Calculated properties

r2SCAN+rVV10 gives KBiMgSe3 (P2_1/m, no. 11) an absolute value of eQV_zz/h at the bismuth nucleus of 146 MHz, a highest zero-field quadrupole resonance frequency of the Bi nuclei of 24.3 MHz, a V_zz at the Mg nucleus of 0.69 ×10²¹ V/m², a Mg quadrupolar asymmetry parameter η_Q of 0.38, an absolute value of eQV_zz/h at the magnesium nucleus of 3.31 MHz and a highest zero-field quadrupole resonance frequency of the Mg nuclei of 0.967 MHz.
r2SCAN+rVV10 predicts that CsZr2Br9 (P2/c, no. 13) has an absolute value of eQV_zz/h at the zirconium nucleus of 6.89 MHz and a highest zero-field quadrupole resonance frequency of the Zr nuclei of 1.98 MHz.
r²SCAN gives LaNi2SbAs (P4/nmm) an absolute value of eQV_zz/h at the antimony nucleus of 48.8 MHz, a highest zero-field quadrupole resonance frequency of the Sb nuclei of 14.6 MHz, a V_zz at the As nucleus of -9.76 ×10²¹ V/m², an As quadrupolar asymmetry parameter η_Q of 0.00, an absolute value of eQV_zz/h at the arsenic nucleus of 73.4 MHz and a highest zero-field quadrupole resonance frequency of the As nuclei of 36.7 MHz.
r²SCAN predicts that CaBiOsO6 (P-31c, no. 163) has an absolute value of eQV_zz/h at the bismuth nucleus of 182 MHz, a highest zero-field quadrupole resonance frequency of the Bi nuclei of 30.4 MHz, a V_zz at the O nucleus of -5.75 ×10²¹ V/m², an O quadrupolar asymmetry parameter η_Q of 0.80, an absolute value of eQV_zz/h at the oxygen nucleus of 3.56 MHz and a highest zero-field quadrupole resonance frequency of the O nuclei of 0.972 MHz.
r²SCAN predicts that Ti2TaRu (P4/mmm, no. 123) has an absolute value of eQV_zz/h at the tantalum nucleus of 458 MHz, a highest zero-field quadrupole resonance frequency of the Ta nuclei of 98.1 MHz, a V_zz at the Ru nucleus of -0.26 ×10²¹ V/m², a Ru quadrupolar asymmetry parameter η_Q of 0.00, an absolute value of eQV_zz/h at the ruthenium nucleus of 2.90 MHz and a highest zero-field quadrupole resonance frequency of the Ru nuclei of 0.870 MHz.
r2SCAN+rVV10 predicts that NaLiGeSe3 (Cmcm) has an absolute value of eQV_zz/h at the lithium nucleus of 0.111 MHz, a highest zero-field quadrupole resonance frequency of the Li nuclei of 0.057 MHz, a V_zz at the Ge nucleus of -10.6 ×10²¹ V/m², a Ge quadrupolar asymmetry parameter η_Q of 0.53, an absolute value of eQV_zz/h at the germanium nucleus of 50.3 MHz and a highest zero-field quadrupole resonance frequency of the Ge nuclei of 8.19 MHz.
r²SCAN predicts that Ti2Cr3Co (R-3m, no. 166) has an absolute value of eQV_zz/h at the chromium nucleus of 7.41 MHz, a highest zero-field quadrupole resonance frequency of the Cr nuclei of 3.80 MHz, a V_zz at the Co nucleus of -5.27 ×10²¹ V/m², a Co quadrupolar asymmetry parameter η_Q of 0.70, an absolute value of eQV_zz/h at the cobalt nucleus of 53.5 MHz and a highest zero-field quadrupole resonance frequency of the Co nuclei of 10.9 MHz.
r2SCAN+U gives BaNiTeO6 (P312) an absolute value of eQV_zz/h at the nickel nucleus of 6.84 MHz, a highest zero-field quadrupole resonance frequency of the Ni nuclei of 3.42 MHz, a V_zz at the Te nucleus of 3.72 ×10²¹ V/m², a Te quadrupolar asymmetry parameter η_Q of 0.00, a V_zz at the O nucleus of -12.0 ×10²¹ V/m² and an O quadrupolar asymmetry parameter η_Q of 0.71.
r²SCAN predicts that LaNiRhIn (Pmma, no. 51) has an absolute value of eQV_zz/h at the indium nucleus of 183 MHz and a highest zero-field quadrupole resonance frequency of the In nuclei of 30.1 MHz.
r2SCAN+U+rVV10 predicts that Co(OH)F (R3m) has an absolute value of eQV_zz/h at the oxygen nucleus of 5.98 MHz, a highest zero-field quadrupole resonance frequency of the O nuclei of 1.79 MHz, a V_zz at the H nucleus of 3.61 ×10²¹ V/m², a H quadrupolar asymmetry parameter η_Q of 0.00, an absolute value of eQV_zz/h at the hydrogen nucleus of 0.250 MHz and a highest zero-field quadrupole resonance frequency of the H nuclei of 0.187 MHz.
r2SCAN+rVV10 predicts that (NO2)BF4 (P2_1/c, no. 14) has an absolute value of eQV_zz/h at the nitrogen nucleus of 0.238 MHz and a highest zero-field quadrupole resonance frequency of the N nuclei of 0.199 MHz.
r2SCAN+rVV10 gives CaLa2ScSe4 (P2/m, no. 10) an absolute value of eQV_zz/h at the scandium nucleus of 1.22 MHz and a highest zero-field quadrupole resonance frequency of the Sc nuclei of 0.256 MHz.
r2SCAN+U predicts that Sr2PuVO6 (P21/c) has an absolute value of eQV_zz/h at the vanadium nucleus of 6.27 MHz and a highest zero-field quadrupole resonance frequency of the V nuclei of 1.34 MHz.
r²SCAN predicts that Co2HfSi (Cmcm, no. 63) has an absolute value of eQV_zz/h at the hafnium nucleus of 745 MHz, a highest zero-field quadrupole resonance frequency of the Hf nuclei of 149 MHz, a V_zz at the Si nucleus of 2.50 ×10²¹ V/m² and a Si quadrupolar asymmetry parameter η_Q of 0.07.
r²SCAN gives LaCu4Ag8 (I4/mmm) an absolute value of eQV_zz/h at the copper nucleus of 15.5 MHz and a highest zero-field quadrupole resonance frequency of the Cu nuclei of 8.53 MHz.
r²SCAN predicts that BaSbTeO6 (P312, no. 149) has an absolute value of eQV_zz/h at the antimony nucleus of 40.1 MHz, a highest zero-field quadrupole resonance frequency of the Sb nuclei of 12.0 MHz, a V_zz at the Te nucleus of 2.71 ×10²¹ V/m², a Te quadrupolar asymmetry parameter η_Q of 0.00, a V_zz at the O nucleus of 9.51 ×10²¹ V/m² and an O quadrupolar asymmetry parameter η_Q of 0.74.
r2SCAN+rVV10 gives Cs2ReOCl5 (I4mm, no. 107) an absolute value of eQV_zz/h at the rhenium nucleus of 1289 MHz, a highest zero-field quadrupole resonance frequency of the Re nuclei of 387 MHz, a V_zz at the O nucleus of -6.35 ×10²¹ V/m², an O quadrupolar asymmetry parameter η_Q of 0.00, an absolute value of eQV_zz/h at the oxygen nucleus of 3.93 MHz and a highest zero-field quadrupole resonance frequency of the O nuclei of 1.18 MHz.
r²SCAN predicts that RbScAs2O7 (P21/c) has an absolute value of eQV_zz/h at the scandium nucleus of 6.27 MHz and a highest zero-field quadrupole resonance frequency of the Sc nuclei of 1.34 MHz.
r2SCAN+rVV10 gives germanium(II) sulfide (P2_1/m, no. 11) an absolute value of eQV_zz/h at the sulfur nucleus of 5.74 MHz and a highest zero-field quadrupole resonance frequency of the S nuclei of 3.17 MHz.
r²SCAN predicts that SrPd4GaSn2 (R-3m, no. 166) has an absolute value of eQV_zz/h at the gallium nucleus of 9.99 MHz, a highest zero-field quadrupole resonance frequency of the Ga nuclei of 4.99 MHz, a V_zz at the Sn nucleus of 9.38 ×10²¹ V/m² and a Sn quadrupolar asymmetry parameter η_Q of 0.00.
r2SCAN+rVV10 gives Ca2Ga2O2Se3 (P-3m1, no. 164) an absolute value of eQV_zz/h at the gallium nucleus of 46.6 MHz, a highest zero-field quadrupole resonance frequency of the Ga nuclei of 23.3 MHz, a V_zz at the O nucleus of 7.17 ×10²¹ V/m², an O quadrupolar asymmetry parameter η_Q of 0.00, an absolute value of eQV_zz/h at the oxygen nucleus of 4.44 MHz and a highest zero-field quadrupole resonance frequency of the O nuclei of 1.33 MHz.
r²SCAN predicts that LaPt2ZnGa (I-4m2) has an absolute value of eQV_zz/h at the zinc nucleus of 0.241 MHz, a highest zero-field quadrupole resonance frequency of the Zn nuclei of 0.072 MHz, a V_zz at the Ga nucleus of -2.60 ×10²¹ V/m², a Ga quadrupolar asymmetry parameter η_Q of 0.00, an absolute value of eQV_zz/h at the gallium nucleus of 10.8 MHz and a highest zero-field quadrupole resonance frequency of the Ga nuclei of 5.38 MHz.
r2SCAN+rVV10 gives NbOCl2 (C2/m) an absolute value of eQV_zz/h at the oxygen nucleus of 1.22 MHz and a highest zero-field quadrupole resonance frequency of the O nuclei of 0.364 MHz.
r²SCAN predicts that HfTi2NiPd3As4 (Pm, no. 6) has an absolute value of eQV_zz/h at the nickel nucleus of 2.90 MHz and a highest zero-field quadrupole resonance frequency of the Ni nuclei of 1.48 MHz.